[LAK] CdI2-type FeBr2 [P-3m1] (remark: other calculations of this phase find no net moment): net moment m per formula unit = 4.00 μ_B